Computed values

We ran PBEsol+DMFT on TaNb2Au6 (R-3m) (pressure: 4 GPa) and found that its Sommerfeld parameter γ is 6.840 mJ/(mol K²).
When Cr3Ga (Pm-3n) is calculated with PBEsol+DMFT, the Sommerfeld parameter γ is 8.096 mJ/(mol K²).